Calculated properties

r²SCAN+rVV10 run on amorphous In71Ga16Zn13 oxide (remark: a learned potential made the glass) finished: density = 6.65 g/cm3
r²SCAN+rVV10 shifted to the HSE06 gap run on AmBaCl₆ (R3̄) finished: calculated offset of the absorption onset above the band gap = 0.34 eV, direct absorption onset at α = 10 μm⁻¹ = 2.56 eV, 589 nm absorption coefficient due to k-conserving transitions = 0.37 per μm, maximum theoretical PV efficiency for a 0.5-micrometer-thick absorber (direct absorption only) = 18.9 %
rVV10 run on Br₂CTe₄ (Pna2₁) finished: minimum optical phonon frequency ω_min at the Γ point (imaginary modes negative) = 11.50 cm⁻¹
DFT (r2SCAN) run on Co₂SiY (Cmcm) finished: normalized volume derivative of the magnetic moment, (V/M)(dM/dV) = 2.66, modulus of hydrostatic compression = 133 GPa